Sr2Ni2Cu (space group R-3m) by r²SCAN+rVV10 -> E_hull 31 meV/atom, cohesive energy (E_coh) 3.57 eV atom⁻¹, mass per unit volume 4.59 g/cm^3